First-principles data

| formula | space group | method | result |
|---|---|---|---|
| AlAu4Y5 | P4/mmm, No. 123 | r2SCAN meta-GGA | N(E_F) including spin-orbit coupling 0.51 per eV per atom |
| La8Ge5Sb | I-4, No. 82 | r2SCAN meta-GGA | N(E_F) including spin-orbit coupling 0.72 per eV per atom |
| Al2PtIr | P4/mmm, No. 123 | r2SCAN meta-GGA | N(E_F) including spin-orbit coupling 0.31 per eV per atom; cohesive energy including spin-orbit coupling 5.63 eV atom⁻¹ |
| SnAgCu6 | P-6m2, No. 187 | r2SCAN meta-GGA | N(E_F) including spin-orbit coupling 0.28 per eV per atom |
| Tl18Na15K6H | Pm-3, No. 200 | r2SCAN meta-GGA | N(E_F) including spin-orbit coupling 0.06 per eV per atom |
| Mn3TaTi2 | P4/mmm, No. 123 | r2SCAN meta-GGA | N(E_F) including spin-orbit coupling 0.61 per eV per atom; cohesive energy including spin-orbit coupling 4.54 eV atom⁻¹ |
| GaAlSn | F-43m | r2SCAN meta-GGA | N(E_F) including spin-orbit coupling 0.13 per eV per atom |
| Pt4Sr2SbAs3 | P-4m2, No. 115 | r2SCAN meta-GGA | N(E_F) including spin-orbit coupling 0.51 per eV per atom |
| GaRh4Sr2Sb3 | P-4m2, No. 115 | r2SCAN meta-GGA | N(E_F) including spin-orbit coupling 0.66 per eV per atom |
| Sn3Pd4MgLa2 | P-4m2, No. 115 | r2SCAN meta-GGA | N(E_F) including spin-orbit coupling 0.51 per eV per atom |
| Zn2IrGe | P6_3/mmc, No. 194 | r2SCAN meta-GGA | N(E_F) including spin-orbit coupling 0.18 per eV per atom |
| Pt6Fe2V | Fmmm, No. 69 | r2SCAN meta-GGA | N(E_F) including spin-orbit coupling 0.58 per eV per atom; cohesive energy including spin-orbit coupling 5.38 eV atom⁻¹ |